Computed values

r2SCAN+rVV10 and r2SCAN gives Tl2Nb3Br9 (thallium niobium bromide) (C2/m) a strongest infrared line of 210 cm-1, a strongest infrared line's intensity of 200 km/mol, a total infrared intensity of 1127 km/mol and a highest polar longitudinal frequency of 266 cm-1.

r²SCAN predicts that La2O5Si (P21/c) has a strongest infrared line of 869 cm-1, a strongest infrared line's intensity of 708 km/mol, a total infrared intensity of 6514 km/mol and a highest polar longitudinal frequency of 987 cm-1.

r²SCAN gives BaBiGaO4 (barium bismuth gallium oxide) (P21/m) a strongest infrared line of 550 cm-1, a strongest infrared line's intensity of 810 km/mol, a total infrared intensity of 4035 km/mol and a highest polar longitudinal frequency of 715 cm-1.

r²SCAN gives NaO12P3Ti2 (R-3c) a strongest infrared line of 993 cm-1, a strongest infrared line's intensity of 6293 km/mol, a total infrared intensity of 28141 km/mol and a highest polar longitudinal frequency of 1247 cm-1.